| Compound | Symmetry | System | Functional | Result |
|---|---|---|---|---|
| BaZnFeF7 | No. 14 | - | r²SCAN+U shifted to the HSE06 gap | refractive index for 589 nm light polarised at an angle of 33° to the a-axis 1.56; refractive index n along [010] at λ = 589 nm 1.57; n at 589 nm along the indicatrix axis 36° from the crystallographic c axis 1.58 |
| aluminium monosulfide | No. 160 | temperature: 500 | Boltzmann equation in r²SCAN+D4 | average κL at 500 K (BTE, r2SCAN) 22.13 W/(m·K); minimum principal component of κph(500 K) from the BTE at the r²SCAN level 1.35 W/(m·K); max-to-min anisotropy ratio of the phonon thermal conductivity at 500 K from r²SCAN BTE calculations 24.17; average phonon linewidth-to-frequency ratio at 500 K from the Boltzmann transport equation with r2SCAN 1.11 %; proportion of κL due to wave-like phonon tunnelling at 500 K (Boltzmann equation, r2SCAN) 0.31 % |
| Na2LiAg2AuC6 | No. 5 | - | PET-OMat-S+D3(BJ) (machine-learned potential) | enthalpy of formation 0.41 eV/atom |
| MgPdGa | P-6m2 | - | r2SCAN | electric field gradient Vzz at Mg 0.20 ×10²¹ V/m²; magnesium electric field gradient (EFG) asymmetry parameter 0.00; absolute value of the nuclear quadrupole coupling constant of magnesium 0.967 MHz; highest NQR transition frequency for Mg 0.290 MHz; electric field gradient Vzz at Pd 1.59 ×10²¹ V/m²; palladium electric field gradient (EFG) asymmetry parameter 0.00 |